| formula | space group | theory | polycrystalline Poisson's ratio ν (Hill average) | longitudinal acoustic velocity (polycrystalline average) [km/s] | transverse elastic wave velocity in the polycrystal [km/s] | Debye temperature from elastic wave velocities [K] |
|---|---|---|---|---|---|---|
| Ag₂CuMg | Pmm2, no. 25 | PBEsol | 0.381 | 4.030 | 1.770 | 237.3 |